First-principles data

Formula & Symmetry & System & Theory & Remark & Result & experimental value \\
\hline
HoBi2O4Br & P4/mmm & - & r2SCAN & - & vib. entropy (50 K) 28.8 J/(mol K); vib. entropy (100 K) 80.0 J/(mol K); vib. entropy (200 K) 164.8 J/(mol K); vib. entropy (298 K) 228.8 J/(mol K); vib. entropy (600 K) 356.8 J/(mol K); vib. entropy (1000 K) 456.0 J/(mol K) & - \\
ordered RuSn$_{0.5}$Si$_{0.5}$ & P4/mmm, No. 123 & - & r2SCAN & - & E$_{hull}$ 102 meV atom⁻¹; atomisation energy per atom 5.42 eV per atom; electronic DOS g(E$_{F}$) 0.28 per eV per atom; bare Sommerfeld coefficient 1.32 mJ/(mol K²); ρ 10.02 g cm⁻³; formation enthalpy with spin-orbit coupling -0.287 eV per atom & - \\
Co$_{8}$LaP$_{5}$ & Pmmn, No. 59 & - & r2SCAN & - & E$_{hull}$ 13 meV atom⁻¹; atomisation energy per atom 4.83 eV per atom; electronic DOS g(E$_{F}$) 0.41 per eV per atom; bare Sommerfeld coefficient 13.4 mJ/(mol K²); ρ 7.41 g cm⁻³ & - \\
InMn$_{2}$CrN & P4/mmm, No. 123 & - & r2SCAN & - & E$_{hull}$ 52 meV atom⁻¹; atomisation energy per atom 3.74 eV per atom; electronic DOS g(E$_{F}$) 0.47 per eV per atom; bare Sommerfeld coefficient 5.50 mJ/(mol K²); ρ 7.15 g cm⁻³ & - \\
Co$_{6}$Zr$_{2}$B & Fm$\bar{3}$m, No. 225 & - & r2SCAN & - & E$_{hull}$ 87 meV atom⁻¹; atomisation energy per atom 5.35 eV per atom; electronic DOS g(E$_{F}$) 0.36 per eV per atom; bare Sommerfeld coefficient 7.56 mJ/(mol K²); ρ 8.54 g cm⁻³ & - \\
CoAl & Pnma, No. 62 & - & PBEsol+DMFT & - & Sommerfeld coefficient γ 6.786 mJ/(mol K²) & - \\
ZnSr$_{2}$P & Amm2, No. 38 & - & r²SCAN+rVV10 & - & E$_{hull}$ 115 meV atom⁻¹; atomisation energy per atom 3.06 eV per atom; electronic DOS g(E$_{F}$) 0.32 per eV per atom; bare Sommerfeld coefficient 3.00 mJ/(mol K²); ρ 4.12 g cm⁻³ & - \\
TiAg2 & Cmcm & - & PBEsol+DMFT & not the ground state & Sommerfeld coefficient γ 8.586 mJ/(mol K²) & - \\
CoTiAs (0 1 0) & Pnma, No. 62 & d$_{slab}$ = 3.7 Å & PBEsol+DMFT & - & Sommerfeld coefficient γ 12.804 mJ/(mol K²) & - \\
Ni$_{2}$CoPt$_{6}$Mg$_{3}$ & C2/m, No. 12 & - & PBEsol+DMFT & - & Sommerfeld coefficient γ 224.5 mJ/(mol K²) & - \\
In$_{3}$CoLa$_{3}$Ge$_{2}$ & P$\bar{6}$2m, No. 189 & - & r2SCAN & - & E$_{hull}$ 27 meV atom⁻¹; atomisation energy per atom 4.18 eV per atom; electronic DOS g(E$_{F}$) 0.32 per eV per atom; bare Sommerfeld coefficient 6.75 mJ/(mol K²); ρ 7.30 g cm⁻³ & - \\
V & Fddd, No. 70 & - & PBEsol+DMFT & - & Sommerfeld coefficient γ 4.186 mJ/(mol K²) & V (Im-3m): Sommerfeld coefficient 9.26 mJ/(mol K²) (low-temperature calorimetry) \\
Ag$_{9}$LaCa$_{2}$ & R$\bar{3}$m, No. 166 & - & r2SCAN & - & E$_{hull}$ 28 meV atom⁻¹; atomisation energy per atom 3.05 eV per atom; electronic DOS g(E$_{F}$) 0.53 per eV per atom; bare Sommerfeld coefficient 15.0 mJ/(mol K²); ρ 7.66 g cm⁻³ & - \\
Ti3Cu & Fm-3m & on the lattice of Ti3Ir & PBEsol+DMFT & - & Sommerfeld coefficient γ 23.908 mJ/(mol K²) & - \\
Ir$_{4}$Sr$_{11}$O$_{24}$ & I4$_{1}$/a, No. 88 & - & r2SCAN & - & vib. entropy (50 K) 94 J/(mol K); vib. entropy (100 K) 292 J/(mol K); vib. entropy (200 K) 663 J/(mol K); vib. entropy (298 K) 959 J/(mol K); vib. entropy (600 K) 1564 J/(mol K); vib. entropy (1000 K) 2044 J/(mol K) & - \\
SnGaAu$_{6}$ & R$\bar{3}$, No. 148 & - & r2SCAN & - & E$_{hull}$ 70 meV atom⁻¹; atomisation energy per atom 3.35 eV per atom; electronic DOS g(E$_{F}$) 0.22 per eV per atom; bare Sommerfeld coefficient 4.08 mJ/(mol K²); ρ 15.23 g cm⁻³; formation enthalpy with spin-orbit coupling -0.020 eV per atom & - \\